DFT results

Formula	Symmetry	Functional	Result
DyAsS	Pnma	DFT-PBE	unit-cell volume (Z = 4) 250.6 Å³; volume per atom 20.88 Å³
HfTi2VN4	P3m1	mBEEF	cell volume V 77.62 Å³; number of formula units Z 1; volume per atom 9.703 Å³